wolframite-type scandium tantalate | MACE-MPA-0+D3(BJ) (machine-learned potential) | conventional cell volume: 141.1 Å³ | number of atoms in the cell: 12
tantalum carbide [I4/mmm] | r2SCAN | conventional cell volume (Z = 8): 183.8 Å³
Ti₃ZrSi₂Ge₂ [Pm] | PBEsol | conventional cell volume: 126.2 Å³ | number of atoms in the cell: 8
FeBa₂As₂ [Ibam] | r2SCAN+rVV10 | conventional cell volume (Z = 4): 593.0 Å³
Zn₂Hg₂TeS₃ [Cm] | optPBE-vdW | conventional cell volume: 414.9 Å³ | number of atoms in the cell: 16
Nb₃TaZr₂N₂ [Imma] | HSE06 | conventional cell volume: 487.9 Å³ | number of formula units Z: 4
AlRuN2 [R-3m] | PBEsol | conventional cell volume (hexagonal axes): 107.0 Å³ | number of formula units Z: 3
Zr₆ScN₈ [Fm-3m] | r2SCAN | conventional cell volume (Z = 4): 748.2 Å³